DFT results

According to r2SCAN+U+rVV10, Cs3MnBr5 (cesium manganese bromide) (space group I4/mcm) has a cell volume of 1383 Å³ and a number of formula units Z of 4.
According to r2SCAN+U, NiRhF7 (nickel rhodium fluoride) (space group P-1) has a unit-cell volume of 263.2 Å³, a number of formula units Z of 2 and a volume per atom of 14.62 Å³.